GaIn4As5 (Cm) by DFT-r2SCAN → mean distance from In to its 4 nearest neighbours 2.638 Å